Computed values

Compound & Space group & System & Method & Remark & Result & experiment \\
\hline
BaPtZn2Ge & I4mm & - & r²SCAN & - & germanium 4s occupation number per atom 1.7; centre of gravity of the occupied Ge 4s states with respect to the Fermi energy -8.35 eV; germanium 4p occupation number per atom 3.8; centre of gravity of the occupied Ge 4p states with respect to the Fermi energy -2.54 eV & - \\
Y2C electride & R-3m & +1.12% shear strain between [11-20] and [0001] & WC & - & computed band gap 0.00 eV & unstrained Y2C (R-3m): band gap = 0 eV (metallic, no gap) \\
Ba3In2O6(001) [I4/mmm] with a scandium oxide (100) [Ia-3] overlayer & - & - & r2SCAN+rVV10 with HSE06 band edges & - & E_v(Sc2O3) - E_v(Ba3In2O6) -0.91 eV; E_c(Sc2O3) - E_c(Ba3In2O6) 2.66 eV & - \\
Ru5PdGa6 & Immm & - & r²SCAN & - & interband contribution to ε_2 at 3 eV 12; interband contribution to ε_2 at 5 eV 6.2 & - \\
NbOICl2 & C2 & - & HSE & - & computed min. direct gap 2.05 eV; computed fundamental gap including spin–orbit effects 1.92 eV; computed direct band gap with SOC 1.92 eV & - \\
Mo15Se19 & R-3c & - & r²SCAN & metallic, and in good metals electrons carry most of the heat & bulk modulus divided by modulus of rigidity 2.00; P-wave velocity V_P 3.08 km s⁻¹; shear-wave speed c_s 1.69 km s⁻¹; average sound velocity 1.88 km s⁻¹; Debye temperature θ_D 196 K; minimum lattice contribution to the thermal conductivity 0.44 W/m-K & - \\
Li2In2SiS6 & Cc & - & r²SCAN & - & constant-volume temperature coefficient of the bandgap at 300 K -0.86 meV/K; band gap ZPR at fixed lattice parameters -203 meV; vibrational correction to the static bandgap at 300 K without lattice expansion -377 meV & - \\
Ce7TcBr12 & R-3 & - & r2SCAN+U & - & volume 36.9 Å3/atom & - \\
KTaO3 & Pm-3m & started as Pm-3m & DD-r2SCANH & - & computed band gap 4.01 eV & band gap = 3.5 eV (n-type) \\
SrAgCrTe3 & P2_1/m & (0 0 1)-oriented surface, 9.4 Å film & PBEsol+DMFT & - & maximum dynamically screened moment of a d shell in the paramagnetic state 3.791 μ_B; largest instantaneous d-electron local moment 3.948 μ_B & - \\
TiRuO4 & Cmmm & - & r²SCAN & - & CIELAB lightness L* 54; CIELAB a* 8; color parameter b* -10; metric chroma C*_ab 13 & - \\
Sc4GaSnC2 & P-6m2 & - & r²SCAN & - & second-order elastic constant C11 202 GPa; second-order elastic constant C12 61.2 GPa; second-order elastic constant C13 35.5 GPa; second-order elastic constant C33 215 GPa; second-order elastic constant C44 58.5 GPa & - \\
N-wollastonite (YSiO2N) & C2/c & - & r²SCAN & - & effective mass of electrons at an angle of 12° to the crystallographic a axis 0.51 m_e; electron effective mass along [010] 0.53 m_e; m_e* (12° from c*) 0.65 m_e & - \\
1:2 ordered perovskite Ba3MgNb2O9 & - & N atom occupying an O lattice site (N_O), site 3e at 0.5 0 0 & r2SCAN with HSE06 band edges & - & ZPL energy for electron capture by the 0 charge state 2.50 eV; avg. phonon energy (e⁻ capture at q = 0) 57 meV & - \\
C8H14ClGaN6S2 & P-1 & N vacancy defect (Vac_N), site 2i at 0.2 0.93 0.91 & r2SCAN+rVV10 with HSE06 band edges & - & ZPL energy for electron capture by the +1 charge state 1.64 eV; d_FC (electron capture, initial charge state +1) 0.33 eV; avg. phonon energy (e⁻ capture at q = +1) 135 meV; classical electron capture barrier for charge state +1 1.28 eV; emission peak energy for radiative electron capture in charge state +1 1.30 eV; emission FWHM at 300 K for electron capture in charge state +1 0.50 eV & - \\
AlS & C2/m & - & r2SCAN+rVV10 shifted to the HSE06 gap & - & n(589 nm) nearly ⊥ ab 2.33; refractive index n along [010] at λ = 589 nm 2.44; refractive index n at 6° from [100] (λ = 589 nm) 2.46 & - \\
NbSb3(PO4)6 & R3 & - & r²SCAN & - & electronic contribution to the dielectric constant 3.20; ε_ion 7.00; RI 1.79; birefringence magnitude 0.026; sub-bandgap reflectance 0.080; electronic polarizability 47.6 Å³ per formula unit & - \\
SrBi15Ti12O48 & P1 & - & r²SCAN & - & total spin magnetic moment with spin-orbit coupling 1.00 μB per formula unit & - \\
MnPt4CoNi3 & Imm2 & +3% biaxial strain in the (001) plane & N12 & - & total magnetic moment per atom 0.87 μ_B/atom & - \\
YZrP2 & P4/mmm & - & r²SCAN & - & absorption cross section per unit volume of a small sphere in water from 400 to 700 nm 14 μm²/μm³; absorption cross section per unit volume of a small sphere in water from 700 to 1350 nm 13 μm²/μm³ & - \\
CuAu-I-type GaSb0.5As0.5 & - & (2 1 0)-oriented surface & r²SCAN & - & surface formation energy 0.69 J/m2 & - \\
TmMgGa & P-62m & p-type carriers & HSE & - & S (900 K, doping 1e+18 cm⁻³) -36 uV/K; S (900 K, doping 1e+19 cm⁻³) -36 uV/K; S (900 K, doping 1e+20 cm⁻³) -33 uV/K; S (900 K, doping 1e+21 cm⁻³) 27 uV/K & - \\
Ca2Pt3CuAs4 & P-4m2 & - & r²SCAN & - & distance between the nearest platinum and arsenic atoms 2.45 Å; distance between the nearest copper and arsenic atoms 2.55 Å; distance between the nearest calcium and arsenic atoms 3.25 Å & - \\
WRhPt4 & Pmmm & - & r²SCAN & - & 450 nm reflectance 68 %; 550 nm reflectance 69 %; 633 nm reflectance 69 %; 650 nm reflectance 69 % & - \\
Rh3In2S2 shandite & - & - & r²SCAN & - & interband contribution to ε_2 at 0.5 eV 13; interband contribution to ε_2 at 0.75 eV 10; interband contribution to ε_2 at 1 eV 22; interband contribution to ε_2 at 1.25 eV 26; interband contribution to ε_2 at 1.5 eV 20; interband contribution to ε_2 at 2 eV 16 & - \\
LaScPd5PtSi & Cm & - & GGA-PBEsol & doubtful: the cell and its end members may not have kept one structure & E_mix (ref. La2Pd5PtSi and Sc2Pd5PtSi, both Cm) 19.16 meV/atom & - \\
molybdenum dioxide (100) [P4_2/mnm]/HgCdTe2(100) [P-4m2] [zincblende (110)] contact & - & - & r2SCAN+rVV10 with HSE06 band edges & this method failed a lab check: a barrier's change between two metals on one substrate & φ_Bn 0.60 eV; φ_Bp -0.17 eV & - \\
NdMnB4 & Pbam & (011) surface & r²SCAN & - & surface formation energy 2.30 J/m2 & - \\
LaTiN2 & P4/nmm & - & HSE & - & computed band gap 0.00 eV & - \\
FeRhNbO6 & P4_2nm & - & PBEsol+U & - & maximum longitudinal piezoelectric stress coefficient 1.27 C/m2; maximum longitudinal piezoelectric strain coefficient 5.5 pC/N; largest shear piezoelectric modulus d 12.4 pC/N; unsigned hydrostatic piezo coefficient d_h 3.8 pC/N; maximum longitudinal g coefficient 10.9 mV m/N; maximum thickness-mode electromechanical coupling coefficient k_t² 1.0 % & - \\
LaRhPO & P4/nmm & - & r²SCAN & - & 450 nm reflectance 34 %; 550 nm reflectance 39 %; 633 nm reflectance 32 %; 650 nm reflectance 31 % & - \\
C7H7CoNO6 & C2/c & - & r2SCAN+rVV10 & - & total magnetic moment per atom 0.00 μ_B/atom & - \\